IrNiSi₂ [No. 26] / SevenNet-0 (machine-learned potential) / cell volume (8 atoms): 106.8 Å³
KGa₅SnAsP₅ [No. 156] / HSE06 / cell volume: 294.7 Å³ / number of atoms in the cell: 13
V₂FeIr₉ [No. 123] / r2SCAN (remark: not the ground state) / cell volume: 165.9 Å³ / number of formula units Z: 1
K₂Sc₂TeS₆ [No. 12] / r2SCAN+rVV10 / cell volume: 553.5 Å³ / number of atoms in the cell: 22
RuCo7 [Cmm2] / PET-OMat-S (machine-learned potential) / cell volume: 178.3 Å³ / number of atoms in the cell: 16
Sr₄SbBiO [No. 107] / HSE06 / cell volume (14 atoms): 438.4 Å³
BaSn₃Pd [No. 107] / r2SCAN+D3(BJ)-ATM / cell volume: 269.1 Å³ / number of formula units Z: 2
wadeite-type Rb₂TiSi₃O₉ / r2SCAN / cell volume (30 atoms): 412.5 Å³ / volume per atom: 13.75 Å³
LiZn₂GeO₃N [No. 31] / HSE06 / cell volume (Z = 2): 184.8 Å³
In₃Te₄ [No. 166] / r2SCAN+rVV10 / cell volume (hexagonal axes, Z = 3): 650.6 Å³ / volume per atom: 30.98 Å³
ThSb₂ [No. 129] / LDA / cell volume (Z = 2): 168.4 Å³
Ta7Mo5 [P4/mmm] / r2SCAN / cell volume (12 atoms): 202.3 Å³
Cs₂HfAl₂As₄ [No. 132] / r2SCAN+rVV10 / cell volume (18 atoms): 535.0 Å³
BaAl2TiO6 [R32] / PBE / cell volume (hexagonal axes, Z = 3): 332.3 Å³ / volume per atom: 11.08 Å³
Ti₃CN₂ [No. 69] / PBEsol / cell volume (24 atoms): 228.6 Å³ / volume per atom: 9.524 Å³
CaInAlCl5F [P1] / HSE06 / cell volume (Z = 1): 245.1 Å³ / volume per atom: 27.24 Å³
Sr₂Ag [No. 139] / PET-OMAD-S (machine-learned potential) / cell volume: 215.7 Å³ / number of formula units Z: 2 / volume per atom: 35.94 Å³
LaLu₂AcTe₆ [No. 38] / r2SCAN / cell volume (20 atoms): 676.8 Å³
NiFeF6 [P4/m] / r2SCAN+U / cell volume (Z = 1): 104.3 Å³
Sc₂Se₃ [No. 70] / r2SCAN / cell volume: 1941 Å³ / number of formula units Z: 16
Ca₂La₄In₂SO [No. 139] / HSE06 / cell volume: 570.4 Å³ / number of atoms in the cell: 20 / volume per atom: 28.52 Å³
AlInPO₅ [No. 1] / SevenNet-l3i5+D3(BJ) (machine-learned potential) / cell volume: 189.4 Å³ / number of formula units Z: 2
Pd₅GaP [No. 123] / r2SCAN / cell volume: 103.2 Å³ / number of formula units Z: 1
Sc₂PBi [No. 166] / PBE / cell volume (hexagonal axes): 272.3 Å³ / number of atoms in the cell: 12 / volume per atom: 22.70 Å³
Cd2Zn3S3Se2 [R3m] / Stillinger-Weber (force field) / cell volume (hexagonal axes): 690.4 Å³ / number of atoms in the cell: 30 / volume per atom: 23.01 Å³
Ga₄PAs₃ [No. 8] / SevenNet-l3i5 (machine-learned potential) / cell volume: 366.6 Å³ / number of formula units Z: 2 / volume per atom: 22.92 Å³
La₂Mn₆Rh₇SbO₂₄ [No. 2] / HSE06 / cell volume: 429.6 Å³ / number of atoms in the cell: 40 / volume per atom: 10.74 Å³
La2Al2Si [Cmcm] / r2SCAN / cell volume (20 atoms): 515.8 Å³ / volume per atom: 25.79 Å³
bcc Ag / r2SCAN / cell volume (2 atoms): 34.82 Å³ / volume per atom: 17.41 Å³
Sr₂Pd₃O₈ [No. 166] / r2SCAN / cell volume (hexagonal axes, 39 atoms): 545.2 Å³ / volume per atom: 13.98 Å³
GeSiTe₃ [No. 12] / vdW-DF3-opt2 / cell volume: 718.0 Å³ / number of formula units Z: 4
SrI2 [Pnma] / PET-MAD-S 1.6 (machine-learned potential) / cell volume (12 atoms): 520.2 Å³ / volume per atom: 43.35 Å³